First-principles data

Task: estimate the DFT (r2SCAN) result for Zr2NbCN2 in I4mm.
Answer: density of states within about 0.2 eV of the Fermi energy 0.310 states/eV per atom, direction-averaged ω_p 6.510 eV, unscreened plasma energy in the basal plane 7.555 eV, c-axis Drude plasma frequency 3.603 eV, ρ × λ (directional average) 9.207 10⁻¹⁶ Ω m² and ρ_0λ within the basal plane 7.058 10⁻¹⁶ Ω m²

Task: estimate the WC result for tetragonal LaC2 in I4/mmm.
Answer: density of states within about 0.2 eV of the Fermi energy 0.331 states/eV per atom and average electron speed at the Fermi level 7.516 10⁵ m/s

Q: What does vdW-DF-cx give for Hf2TiSi3 in P-3m1 (remark: doubtful)?
A: The density of states within about 0.2 eV of the Fermi energy is 0.183 states/eV per atom.

Q: What does optB88-vdW give for Pt2CuAg in P4/mmm?
A: The density of states within about 0.2 eV of the Fermi energy is 0.799 states/eV per atom and the average electron speed at the Fermi level is 4.191 10⁵ m/s.

Q: What does RPBE give for B1 ZrN (at 10 GPa)?
A: The density of states within about 0.2 eV of the Fermi energy is 0.324 states/eV per atom and the average electron speed at the Fermi level is 10.49 10⁵ m/s.

Q: What does DFT (PBEsol) give for SrAg2Si2 in I4/mmm?
A: The density of states within about 0.2 eV of the Fermi energy is 0.292 states/eV per atom, the G_Hill is 47.42 GPa, the Hill-averaged Young's modulus is 119.8 GPa, the second-order elastic constant C11 is 145.3 GPa, the second-order elastic constant C12 is 33.54 GPa and the second-order elastic constant C13 is 63.79 GPa.

Task: estimate the DFT-LDA result for ZrNbCN in P3m1.
Answer: density of states within about 0.2 eV of the Fermi energy 0.202 states/eV per atom and average electron speed at the Fermi level 4.891 10⁵ m/s

Q: What does DFT (PBE) give for NaCl-type SnSb?
A: The density of states within about 0.2 eV of the Fermi energy is 0.468 states/eV per atom and the average electron speed at the Fermi level is 13.10 10⁵ m/s.

Task: estimate the DFT (PBEsol) result for MoTaCN in P4/mmm.
Answer: density of states within about 0.2 eV of the Fermi energy 0.609 states/eV per atom and average electron speed at the Fermi level 5.600 10⁵ m/s

Q: What does DFT (PBE) give for TiCu in P-6m2?
A: The density of states within about 0.2 eV of the Fermi energy is 1.200 states/eV per atom and the average electron speed at the Fermi level is 2.728 10⁵ m/s.

Q: What does DFT (r2SCAN) give for TaP4(101) surface in P4/mmm (10.8 Å film)?
A: The density of states within about 0.2 eV of the Fermi energy is 0.420 states/eV per atom.

Task: estimate the DFT (PBEsol) result for LuAuGe in P63mc (at 4 GPa) (remark: doubtful).
Answer: density of states within about 0.2 eV of the Fermi energy 0.141 states/eV per atom

Task: estimate the DFT (r2SCAN) result for Ga2NAs in P3m1 (on the lattice of Ga2NP).
Answer: density of states within about 0.2 eV of the Fermi energy 0.100 states/eV per atom

Task: estimate the PBE+D3(BJ) result for a sheet of TaSe2 (two layers, parallel, Se over Se).
Answer: density of states within about 0.2 eV of the Fermi energy 0.801 states/eV per atom and interlayer binding energy E_b of the two sheets 0.376 J m-2

Task: estimate the rev-vdW-DF2 result for RhAl in P63/mmc.
Answer: density of states within about 0.2 eV of the Fermi energy 0.707 states/eV per atom and average electron speed at the Fermi level 4.857 10⁵ m/s

When Pt (Fm-3m) at ambient pressure is measured, the plasma energy is 6.6 eV (300 K, infrared Drude fit).
Q: What does WC give for Pt in Fm-3m (at 10 GPa)?
A: The density of states within about 0.2 eV of the Fermi energy is 1.710 states/eV per atom, the average electron speed at the Fermi level is 4.492 10⁵ m/s, the direction-averaged ω_p is 9.091 eV and the ρ × λ (directional average) is 3.396 10⁻¹⁶ Ω m².